[r²SCAN with HSE06 band edges] CaMgGe2O6 [C2/c], F on the O site, 8f lattice site located at 0.14, 0.26, 0.66: zero-phonon energy for hole capture at a centre of charge -1 = 3.87 eV, d_FC (hole capture, initial charge state -1) = 1.69 eV, avg. phonon energy (h⁺ capture at q = -1) = 53 meV, Huang–Rhys factor S (lower bound, hole capture, q = -1) = 31.8, classical activation barrier to radiationless hole capture at a centre of charge -1 = 0.70 eV, PL peak position for radiative hole capture by the -1 charge state = 2.18 eV
[r²SCAN+rVV10 with HSE06 band edges] Cs3Bi2Br9 perovskite, native Br interstitial: ZPL (e⁻ capture at q = 0) = 1.84 eV, reorganization energy for electron capture by the q = 0 defect = 1.33 eV, average vibrational quantum for electron capture by a centre of charge 0 = 19 meV, classical barrier for nonradiative electron capture in the 0 charge state = 0.05 eV
[r²SCAN with HSE06 band edges] scheelite-type LuVO4 [I4_1/a], F on the O site: zero-phonon energy for hole capture at a centre of charge 0 = 2.78 eV, d_FC (hole capture, initial charge state 0) = 0.89 eV, avg. phonon energy (h⁺ capture at q = 0) = 76 meV, classical activation barrier to radiationless hole capture at a centre of charge 0 = 1.01 eV, PL peak position for radiative hole capture by the 0 charge state = 1.90 eV, PL FWHM (300 K, hole capture, initial charge 0) = 0.64 eV
[r²SCAN with HSE06 band edges] CaGeO3 [I4_1/a], native O interstitial: zero-phonon energy for hole capture at a centre of charge -2 = 2.86 eV, d_FC (hole capture, initial charge state -2) = 1.13 eV, avg. phonon energy (h⁺ capture at q = -2) = 55 meV, Huang–Rhys factor S (lower bound, hole capture, q = -2) = 20.5, classical activation barrier to radiationless hole capture at a centre of charge -2 = 0.67 eV, PL peak position for radiative hole capture by the -2 charge state = 1.74 eV
[r²SCAN+rVV10 with HSE06 band edges] Be(H2PO2)2 [P41212], Ga on Be's site: zero-phonon energy for hole capture at a centre of charge 0 = 4.50 eV, d_FC (hole capture, initial charge state 0) = 2.07 eV, avg. phonon energy (h⁺ capture at q = 0) = 55 meV, Huang–Rhys factor S (lower bound, hole capture, q = 0) = 37.5, classical activation barrier to radiationless hole capture at a centre of charge 0 = 0.71 eV, PL peak position for radiative hole capture by the 0 charge state = 2.43 eV
[r²SCAN with HSE06 band edges] LaV3O9 [P2_1/m], native vanadium interstitial (remark: further charges may be stable): zero-phonon energy for hole capture at a centre of charge +2 = 2.15 eV, d_FC (hole capture, initial charge state +2) = 0.68 eV, avg. phonon energy (h⁺ capture at q = +2) = 78 meV, classical activation barrier to radiationless hole capture at a centre of charge +2 = 0.79 eV, PL peak position for radiative hole capture by the +2 charge state = 1.47 eV, PL FWHM (300 K, hole capture, initial charge +2) = 0.57 eV
[r²SCAN+rVV10 with HSE06 band edges] ZnIn2TeSe3 [P1], In vacancy, 1a (0.49, 0.52, 0.0) (remark: further charges may be stable): ZPL (e⁻ capture at q = +1) = 1.11 eV, reorganization energy for electron capture by the q = +1 defect = 1.33 eV
[r²SCAN with HSE06 band edges] Ba4Hf3O10 [I4/mmm], K on the Ba site, Wyckoff position 4e at (0, 0, 0.3): ZPL (e⁻ capture at q = 0) = 4.49 eV, reorganization energy for electron capture by the q = 0 defect = 1.07 eV, average vibrational quantum for electron capture by a centre of charge 0 = 46 meV, lower-bound Huang-Rhys factor for capture of an electron by the defect with charge 0 = 23.3, classical barrier for nonradiative electron capture in the 0 charge state = 2.74 eV, luminescence peak if a centre of charge 0 captures an electron radiatively = 3.42 eV
[r²SCAN with HSE06 band edges] Ba4Ga2O7 [P2_1/c], native O interstitial (remark: further charges may be stable): ZPL (e⁻ capture at q = 0) = 2.95 eV, classical barrier for nonradiative electron capture in the 0 charge state = 0.01 eV
[r²SCAN with HSE06 band edges] alpha-quartz SiO2, As on the O site (remark: further charges may be stable): zero-phonon energy for hole capture at a centre of charge -1 = 5.16 eV, d_FC (hole capture, initial charge state -1) = 0.99 eV, avg. phonon energy (h⁺ capture at q = -1) = 85 meV, Huang–Rhys factor S (lower bound, hole capture, q = -1) = 11.7, classical activation barrier to radiationless hole capture at a centre of charge -1 = 4.39 eV, PL peak position for radiative hole capture by the -1 charge state = 4.17 eV
[r²SCAN with HSE06 band edges] MgTa2O6 [Pbcn], Ta on Mg's site (remark: further charges may be stable): zero-phonon energy for hole capture at a centre of charge +2 = 4.23 eV, d_FC (hole capture, initial charge state +2) = 0.63 eV, avg. phonon energy (h⁺ capture at q = +2) = 92 meV, Huang–Rhys factor S (lower bound, hole capture, q = +2) = 6.9, classical activation barrier to radiationless hole capture at a centre of charge +2 = 5.17 eV, PL peak position for radiative hole capture by the +2 charge state = 3.61 eV
[r²SCAN+rVV10 with HSE06 band edges] ordered W0.5Mo0.5S2 [P-3m1], S-on-Mo antisite defect (remark: further charges may be stable): zero-phonon energy for hole capture at a centre of charge -1 = 0.70 eV, d_FC (hole capture, initial charge state -1) = 0.03 eV, PL peak position for radiative hole capture by the -1 charge state = 0.66 eV, PL FWHM (300 K, hole capture, initial charge -1) = 0.10 eV